r2SCAN meta-GGA gives MgNiAs (Pnma) a states at the Fermi level of 0.46 per eV per atom.
r2SCAN meta-GGA gives Ca2CoRhSn4 (Amm2) a states at the Fermi level of 0.42 per eV per atom.